Computed values

1. Mg-doped AlAsO$_{4}$ (ATO framework) with a charge-compensating proton: the DFT code (rVV10) magnitude of the NH$_{3}$ adsorption energy 119 kJ/mol, magnitude of the PH$_{3}$ adsorption energy 53.6 kJ/mol, density ρ 2.60 g/cm3, diameter of the largest free sphere (D$_{f}$) 4.1 angstrom